Simulation summary

La4GeSbS2 in P2/m; r2SCAN+rVV10; volume-normalized absorption cross section of a small nanosphere in water (400–700 nm) 14 μm²/μm³; volume-normalized absorption cross section of a small nanosphere in water (700–1350 nm) 7.8 μm²/μm³
Cu4Au in Immm; r2SCAN meta-GGA; volume-normalized absorption cross section of a small nanosphere in water (400–700 nm) 27 μm²/μm³; volume-normalized absorption cross section of a small nanosphere in water (700–1350 nm) 1.8 μm²/μm³